Simulation summary

r2SCAN predicts that La4Y3In4 (Immm) has a nearest-neighbour Y–In distance of 3.14 Å and a nearest-neighbour spacing d(La–La) of 3.16 Å. revPBE+D3 gives yttrium iron garnet (Y3Fe5O12) a computed minimum vertical gap between the valence and conduction bands of 0.81 eV. Experimentally, it has a band gap of 2.8 eV. r2SCAN+rVV10 predicts that a trigonal SiO2(01-11)/BAs(110) junction has a minimum distance across the interface d_min of 1.38 Å. r2SCAN gives K3H2F (Immm) (at 4.5 GPa) a volume per atom of 17.8 Å³ per atom. r2SCAN gives a neutral V_{Nb} center in TiNbN2 (P4/mmm) (Nb-rich) an unrelaxed formation energy E_f of 1.67 eV and a change in total magnetization of 0.0 Bohr magnetons. r2SCAN gives Hf2BiP (R3m) a phosphorus 3p occupation number per atom of 3.7 and a mean energy of the filled phosphorus 3p states measured from the Fermi level of -4.77 eV. PBEsol predicts that MgCdHg2Te4 (I-42m) has a lowest zone-center optical phonon frequency (negative if imaginary) of 23.86 cm⁻¹. r2SCAN+U gives CsGdNiO3 (Cmcm) an energy above the hull (EAH) of 97 meV atom⁻¹ and a ρ of 5.95 g/cc. HSE06 predicts that AlGa3P2As2 (P3m1) (at 4 GPa) has a computed energy gap of 1.74 eV. PBEsol predicts that ScRhPtZn (F-43m) has a volume per atom of 14.9 Å³ per atom. r2SCAN+SOC gives Mg2Mn3O8 (R3m) an orbital contribution to the Mn magnetic moment with spins oriented along the a axis of -0.014 Bohr magnetons. MACE-MPA-0+D3(BJ) (machine-learned potential) gives MgZn2CdSSeTe2 (P1) a volume per atom of 26.9 Å³ per atom. r2SCAN gives an In_{Pd} center in Ca2PdNi3As4 (P-4m2) (1 in 4) a substitution energy of 1.10 eV. r2SCAN on a learned potential's paths gives Sc interstitial migration in half-Heusler ScPdSb (path: the easiest) a migration energy of 1.80 eV. r2SCAN predicts that NdCrB4 (Pbam) has a maximum ρλ over the transport axes of 193 ×10⁻¹⁶ Ω m². HSE06 predicts that MgTcO3 (R3c) has a computed energy gap of 2.83 eV.